Computed values

[r²SCAN + SOC] MgSnN2 (space group I-42d), electrons: absolute Seebeck coefficient S(T = 600 K) at doping level N = 1e+18 cm⁻³ = -360 uV/K, absolute Seebeck coefficient S(T = 600 K) at doping level N = 1e+19 cm⁻³ = -176 uV/K, absolute Seebeck coefficient S(T = 600 K) at doping level N = 1e+20 cm⁻³ = -57 uV/K
[r²SCAN + SOC] Bi2GeSe4 (space group R3m), hole carriers (remark: The undoped crystal's own electrons and holes change the coefficient by 10 μV/K or more up to 10¹⁹ per cm³ at 300 K, up to 10²⁰ at 600 K and up to 10²⁰ at 900 K, and the second set's often at heavier doping and lower temperature too. Those values, of which some even have their sign reversed, hang on the overlap, and on giving electrons and holes the same relaxation time. r2SCAN can close a real gap. HSE06 gives these bands a gap of 0.03 eV): absolute Seebeck coefficient S(T = 600 K) at doping level N = 1e+18 cm⁻³ = 23 uV/K, absolute Seebeck coefficient S(T = 600 K) at doping level N = 1e+19 cm⁻³ = 35 uV/K, absolute Seebeck coefficient S(T = 600 K) at doping level N = 1e+20 cm⁻³ = 103 uV/K, absolute Seebeck coefficient S(T = 600 K) at doping level N = 1e+21 cm⁻³ = 53 uV/K
[r²SCAN + SOC] Sr4BiSbO (space group I4mm), hole carriers (remark: The undoped crystal's own electrons and holes change the coefficient by 10 μV/K or more up to 10¹⁸ per cm³ at 900 K, and the second set's often at heavier doping and lower temperature too. Those values hang on the gap, and on giving electrons and holes the same relaxation time. r2SCAN usually makes a gap too narrow. HSE06 gives these bands a gap of 1.11 eV): absolute Seebeck coefficient S(T = 600 K) at doping level N = 1e+18 cm⁻³ = 518 uV/K, absolute Seebeck coefficient S(T = 600 K) at doping level N = 1e+19 cm⁻³ = 323 uV/K, absolute Seebeck coefficient S(T = 600 K) at doping level N = 1e+20 cm⁻³ = 151 uV/K, absolute Seebeck coefficient S(T = 600 K) at doping level N = 1e+21 cm⁻³ = 42 uV/K
[r²SCAN + SOC] orthorhombic perovskite YGaO3, conduction electrons: absolute Seebeck coefficient S(T = 600 K) at doping level N = 1e+18 cm⁻³ = -488 uV/K, absolute Seebeck coefficient S(T = 600 K) at doping level N = 1e+19 cm⁻³ = -293 uV/K, absolute Seebeck coefficient S(T = 600 K) at doping level N = 1e+20 cm⁻³ = -121 uV/K
[r²SCAN + SOC] Mg2Rh5GeB2 (space group P4/mbm), hole carriers (remark: The undoped crystal's own electrons and holes change the coefficient by 10 μV/K or more up to 10²⁰ per cm³ at 300 K, up to 10²⁰ at 600 K and up to 10²¹ at 900 K, and the second set's often at heavier doping and lower temperature too. Those values hang on the overlap, and on giving electrons and holes the same relaxation time. r2SCAN can close a real gap): absolute Seebeck coefficient S(T = 600 K) at doping level N = 1e+18 cm⁻³ = 26 uV/K, absolute Seebeck coefficient S(T = 600 K) at doping level N = 1e+19 cm⁻³ = 26 uV/K, absolute Seebeck coefficient S(T = 600 K) at doping level N = 1e+20 cm⁻³ = 27 uV/K, absolute Seebeck coefficient S(T = 600 K) at doping level N = 1e+21 cm⁻³ = 27 uV/K
[r²SCAN + SOC] Te2O3F2 (space group P-1), conduction electrons: absolute Seebeck coefficient S(T = 600 K) at doping level N = 1e+18 cm⁻³ = -674 uV/K, absolute Seebeck coefficient S(T = 600 K) at doping level N = 1e+19 cm⁻³ = -476 uV/K, absolute Seebeck coefficient S(T = 600 K) at doping level N = 1e+20 cm⁻³ = -283 uV/K, absolute Seebeck coefficient S(T = 600 K) at doping level N = 1e+21 cm⁻³ = -116 uV/K
[r²SCAN + SOC] Pd5InP (space group P4/mmm), hole carriers (remark: The undoped crystal's own electrons and holes change the coefficient by 10 μV/K or more up to 10²¹ per cm³ at 300 K, up to 10²¹ at 600 K and up to 10²¹ at 900 K, and the second set's often at heavier doping and lower temperature too. Those values, of which some even have their sign reversed, hang on the overlap, and on giving electrons and holes the same relaxation time. r2SCAN can close a real gap): absolute Seebeck coefficient S(T = 600 K) at doping level N = 1e+18 cm⁻³ = -3 uV/K, absolute Seebeck coefficient S(T = 600 K) at doping level N = 1e+19 cm⁻³ = -3 uV/K, absolute Seebeck coefficient S(T = 600 K) at doping level N = 1e+20 cm⁻³ = -3 uV/K, absolute Seebeck coefficient S(T = 600 K) at doping level N = 1e+21 cm⁻³ = 0 uV/K
[HSE06 + SOC] NaMgF3 (space group Cmcm), conduction electrons: absolute Seebeck coefficient S(T = 600 K) at doping level N = 1e+18 cm⁻³ = -504 uV/K, absolute Seebeck coefficient S(T = 600 K) at doping level N = 1e+19 cm⁻³ = -308 uV/K, absolute Seebeck coefficient S(T = 600 K) at doping level N = 1e+20 cm⁻³ = -131 uV/K
[r²SCAN + SOC] Sr2LaTaO6 (space group P21/c), hole carriers (remark: The holes are so heavy that they may hop rather than move in bands, which the calculation assumes): absolute Seebeck coefficient S(T = 600 K) at doping level N = 1e+18 cm⁻³ = 827 uV/K, absolute Seebeck coefficient S(T = 600 K) at doping level N = 1e+19 cm⁻³ = 628 uV/K, absolute Seebeck coefficient S(T = 600 K) at doping level N = 1e+20 cm⁻³ = 430 uV/K, absolute Seebeck coefficient S(T = 600 K) at doping level N = 1e+21 cm⁻³ = 231 uV/K
[HSE06 + SOC] RbSbO2 (space group C2/c), conduction electrons: absolute Seebeck coefficient S(T = 600 K) at doping level N = 1e+18 cm⁻³ = -582 uV/K, absolute Seebeck coefficient S(T = 600 K) at doping level N = 1e+19 cm⁻³ = -384 uV/K, absolute Seebeck coefficient S(T = 600 K) at doping level N = 1e+20 cm⁻³ = -194 uV/K, absolute Seebeck coefficient S(T = 600 K) at doping level N = 1e+21 cm⁻³ = -60 uV/K
[r²SCAN + SOC] ilmenite-type CuVO3 (space group R-3), hole carriers (remark: The undoped crystal's own electrons and holes change the coefficient by 10 μV/K or more up to 10¹⁹ per cm³ at 600 K and up to 10²⁰ at 900 K, and the second set's often at heavier doping and lower temperature too. Those values, of which some even have their sign reversed, hang on the gap, and on giving electrons and holes the same relaxation time. r2SCAN usually makes a gap too narrow. HSE06 gives these bands a gap of 1.43 eV): absolute Seebeck coefficient S(T = 600 K) at doping level N = 1e+18 cm⁻³ = -64 uV/K, absolute Seebeck coefficient S(T = 600 K) at doping level N = 1e+19 cm⁻³ = 477 uV/K, absolute Seebeck coefficient S(T = 600 K) at doping level N = 1e+20 cm⁻³ = 477 uV/K, absolute Seebeck coefficient S(T = 600 K) at doping level N = 1e+21 cm⁻³ = 281 uV/K
[r²SCAN + SOC] SrZnOTe (space group P63mc), electrons: absolute Seebeck coefficient S(T = 600 K) at doping level N = 1e+18 cm⁻³ = -404 uV/K, absolute Seebeck coefficient S(T = 600 K) at doping level N = 1e+19 cm⁻³ = -218 uV/K, absolute Seebeck coefficient S(T = 600 K) at doping level N = 1e+20 cm⁻³ = -129 uV/K, absolute Seebeck coefficient S(T = 600 K) at doping level N = 1e+21 cm⁻³ = -100 uV/K
[HSE06 + SOC] K2PdCl4 (space group P4/mmm), conduction electrons: absolute Seebeck coefficient S(T = 600 K) at doping level N = 1e+18 cm⁻³ = -643 uV/K, absolute Seebeck coefficient S(T = 600 K) at doping level N = 1e+19 cm⁻³ = -445 uV/K, absolute Seebeck coefficient S(T = 600 K) at doping level N = 1e+20 cm⁻³ = -253 uV/K, absolute Seebeck coefficient S(T = 600 K) at doping level N = 1e+21 cm⁻³ = -88 uV/K
[HSE06 + SOC] BaSrZnAs2 (space group Cmc21), conduction electrons: absolute Seebeck coefficient S(T = 600 K) at doping level N = 1e+18 cm⁻³ = -495 uV/K, absolute Seebeck coefficient S(T = 600 K) at doping level N = 1e+19 cm⁻³ = -301 uV/K, absolute Seebeck coefficient S(T = 600 K) at doping level N = 1e+20 cm⁻³ = -127 uV/K
[HSE06 + SOC] Rb2Se3 (space group Cmc21), hole carriers: absolute Seebeck coefficient S(T = 600 K) at doping level N = 1e+18 cm⁻³ = 728 uV/K, absolute Seebeck coefficient S(T = 600 K) at doping level N = 1e+19 cm⁻³ = 530 uV/K, absolute Seebeck coefficient S(T = 600 K) at doping level N = 1e+20 cm⁻³ = 332 uV/K, absolute Seebeck coefficient S(T = 600 K) at doping level N = 1e+21 cm⁻³ = 139 uV/K
[r²SCAN + SOC] Ag2O3 (space group Fdd2), hole carriers (remark: The undoped crystal's own electrons and holes change the coefficient by 10 μV/K or more up to 10¹⁹ per cm³ at 600 K and up to 10²⁰ at 900 K, and the second set's often at heavier doping and lower temperature too. Those values, of which some even have their sign reversed, hang on the gap, and on giving electrons and holes the same relaxation time. r2SCAN usually makes a gap too narrow. HSE06 gives these bands a gap of 1.71 eV): absolute Seebeck coefficient S(T = 600 K) at doping level N = 1e+18 cm⁻³ = -166 uV/K, absolute Seebeck coefficient S(T = 600 K) at doping level N = 1e+19 cm⁻³ = 582 uV/K, absolute Seebeck coefficient S(T = 600 K) at doping level N = 1e+20 cm⁻³ = 431 uV/K, absolute Seebeck coefficient S(T = 600 K) at doping level N = 1e+21 cm⁻³ = 238 uV/K